HSE run on glassy Ti33.33O66.67, Al_Ti center (remark: this method failed its lab check; a learned potential made the glass) finished: standard deviation over sites of the transition level above valence band (0/-1) = 0.19 eV
r²SCAN+rVV10 with HSE06 band edges run on Bi2S6O21 (P-1), Cu_i center, under the most favorable growth conditions for the defect (remark: further charges may be stable) finished: formation energy with Fermi level at valence band top (charge +3) = -3.92 eV, formation energy with Fermi level at valence band top (charge +2) = -3.84 eV, formation energy with Fermi level at valence band top (charge +1) = -1.31 eV, formation energy with Fermi level at valence band top (charge 0) = 2.65 eV, formation energy with Fermi level at valence band top (charge -1) = 5.68 eV
r²SCAN+rVV10 run on glassy Al0.79Zr0.21O1.07N0.357 (remark: a learned potential made the glass) finished: density = 3.82 g/cm³
r²SCAN run on IrGaCaO6 (P-31c) finished: electrons per atom (filled shells, Ga 4s) = 0.5, band centre from the Fermi level (filled shells, Ga 4s) = -5.70 eV, electrons per atom (filled shells, Ga 4p) = 0.6, band centre from the Fermi level (filled shells, Ga 4p) = -4.31 eV, electrons per atom (filled shells, Ir 5d) = 5.8, band centre from the Fermi level (filled shells, Ir 5d) = -5.45 eV
HSE run on Y4Si2O7S3 (I41/amd), V_O center, 32i Wyckoff site with reduced coordinates (0.12, 0.11, 0.04) (remark: further charges may be stable) finished: transition level above valence band (+2/0) = 1.68 eV, transition level below conduction band (+2/0) = 1.85 eV
r²SCAN + SOC run on CdCu2SiSe3S (Cm), mobile electrons (remark: The undoped crystal's own electrons and holes change the coefficient by 10 μV/K or more up to 10¹⁸ per cm³ at 900 K, and the second set's often at heavier doping and lower temperature too. Those values hang on the gap, and on giving electrons and holes the same relaxation time. r2SCAN usually makes a gap too narrow. HSE06 gives these bands a gap of 1.64 eV) finished: Seebeck coefficient at 600 K (doping 1e+18 per cm³) = -339 μV/K, Seebeck coefficient at 600 K (doping 1e+19 per cm³) = -160 μV/K, Seebeck coefficient at 600 K (doping 1e+20 per cm³) = -56 μV/K
r²SCAN run on Ba5Ge2Sb (I4/mcm) finished: log moment slope with log volume = -0.07, hydrostatic bulk modulus = 27.3 GPa
r²SCAN run on Pd3MgB (Cc) finished: unscreened plasma energy of free electrons = 4.09 eV, least unscreened plasma energy over polarisations = 3.56 eV, plasmonic quality −ε1/ε2 at 633 nm = 0.18, sunlight absorbed by an opaque piece = 42 %, daylight through a 10 nm film = 31 %, width of hyperbolic range = 0.00 eV
r²SCAN run on Al2Ta (Cmmm) finished: density of states within about 0.2 eV of the Fermi level = 0.418 states/eV per atom
MACE-MPA-0 (machine-learned potential) run on Hf2Ni4ZnIn (P-3m1) finished: elastic constant C44 = 52.23 GPa, Poisson's ratio (Hill average) = 0.330, longitudinal speed of sound in a polycrystal = 4.573 km/s, transverse speed of sound in a polycrystal = 2.303 km/s, elastic Debye temperature = 310.1 K
HSE run on AgBaSeF (P4/nmm), Se 3d5/2 level finished: binding energy from the valence band top = 52.45 eV
r²SCAN+rVV10 run on Ag2ZnSiTe4 (I-42m) finished: density = 5.78 g/cm³, energy above competing phases = 34 meV/atom, cohesive energy = 3.02 eV/atom
RPBE run on YNiAl2 (Cmcm) finished: lattice constant a = 4.088 Å, lattice constant b = 10.367 Å, lattice constant c = 6.936 Å
r²SCAN run on IrIn2BiO8 (Cmmm), at T = 300 K finished: frequency below which heat is carried (50%) = 69 cm-1, frequency below which heat is carried (90%) = 179 cm-1
r²SCAN run on Tl3VO4 (Imm2) finished: theoretical least direct gap = 2.88 eV
r²SCAN run on UPdSb2 (P4/nmm), neutral Pd vacancy, 32-atom cell, from the pure elements (remark: doubtful: it includes the strain energy of another functional's geometry) finished: formation energy = -0.8 eV
r²SCAN run on In2TeO6 (P321) finished: bulk over shear modulus = 2.43, longitudinal sound speed = 6.16 km/s, transverse sound speed = 3.18 km/s, mean sound speed = 3.56 km/s, Debye temperature = 458 K, minimum lattice thermal conductivity = 1.3 W/(m K)
r²SCAN run on Ag3Pt2Ba3 (Cmcm) finished: theoretical band gap with spin-orbit coupling = 0.00 eV
LDA run on Pb2MgS2Se (I4/mmm), pressure: 2 GPa finished: theoretical band gap = 0.7 eV
r²SCAN run on ZnPd4Mg5 (P4/mmm) finished: states at the Fermi level per eV per atom of its element (Pd 4d) = 0.16, states at the Fermi level per eV per atom of its element (Zn 3d) = 0.003
GW (G0W0@r²SCAN) run on MgBi2Se4 (R-3m) finished: theoretical band gap = 1.4 eV
PBEsol+DMFT run on Ti3Y5N8 (R-3m) finished: largest lasting moment of a d shell in the paramagnet = 0.073 μB, largest instantaneous moment of a d shell = 1.360 μB, mass enhancement of the quasiparticles = 1.121
r²SCAN+rVV10 run on lead titanium oxide (R-3), at T = 300 K finished: frequency below which heat is carried (50%) = 39 cm-1, frequency below which heat is carried (90%) = 225 cm-1
r²SCAN run on RhRuYP2 (I-4m2) finished: absorption of a small sphere in water (400 to 700 nm) = 17 μm²/μm³, absorption of a small sphere in water (700 to 1350 nm) = 5.0 μm²/μm³